First-principles data

DFT-PBEsol run on Ca2MgH6 (P-3m1) finished: elastic constant C13 = 32.76 GPa, elastic constant C33 = 111.0 GPa, elastic constant C44 = 49.42 GPa, Poisson's ratio (Hill average) = 0.179, longitudinal speed of sound in a polycrystal = 7.500 km/s, transverse speed of sound in a polycrystal = 4.688 km/s
DFT-PBEsol run on Zn3SeTe2 (P3m1) finished: elastic constant C13 = 31.77 GPa, elastic constant C33 = 100.2 GPa, elastic constant C44 = 22.03 GPa, Poisson's ratio (Hill average) = 0.298, longitudinal speed of sound in a polycrystal = 3.941 km/s, transverse speed of sound in a polycrystal = 2.113 km/s
DFT-r2SCAN run on intermetallic Sc3CoAu2 (P4/mmm) finished: elastic constant C13 = 94.59 GPa, elastic constant C33 = 154.8 GPa, elastic constant C44 = 53.82 GPa, largest spin moment on one atom = 1.410 μB, Poisson's ratio (Hill average) = 0.321, longitudinal speed of sound in a polycrystal = 4.368 km/s
DFT-PBEsol run on Cs2Sn2PSb (P3m1) finished: elastic constant C13 = 15.53 GPa, elastic constant C33 = 43.09 GPa, elastic constant C44 = 17.12 GPa, Poisson's ratio (Hill average) = 0.258, longitudinal speed of sound in a polycrystal = 2.999 km/s, transverse speed of sound in a polycrystal = 1.712 km/s
DFT-PBEsol run on RhCo4Ga5 (P4/mmm) finished: elastic constant C13 = 166.2 GPa, elastic constant C33 = 280.6 GPa, elastic constant C44 = 114.1 GPa, largest spin moment on one atom = 0.195 μB, Poisson's ratio (Hill average) = 0.337
DFT-HSE06 run on gold zinc aluminum telluride (AuZn2AlTe4) (I-42m) finished: elastic constant C13 = 41.06 GPa, elastic constant C33 = 70.35 GPa, elastic constant C44 = 30.93 GPa, Poisson's ratio (Hill average) = 0.302, longitudinal speed of sound in a polycrystal = 3.662 km/s, transverse speed of sound in a polycrystal = 1.949 km/s
HSEsol run on intermetallic MoIr2Cu (P4/mmm) finished: elastic constant C13 = 228.0 GPa, elastic constant C33 = 371.3 GPa, elastic constant C44 = 175.5 GPa, Poisson's ratio (Hill average) = 0.291, longitudinal speed of sound in a polycrystal = 5.404 km/s, transverse speed of sound in a polycrystal = 2.936 km/s
DFT-PBEsol run on francium lithium sulfide (FrLi3S2) (P-3m1) finished: elastic constant C13 = 6.60 GPa, elastic constant C33 = 8.03 GPa, elastic constant C44 = 6.18 GPa, Poisson's ratio (Hill average) = 0.290, longitudinal speed of sound in a polycrystal = 2.291 km/s, transverse speed of sound in a polycrystal = 1.246 km/s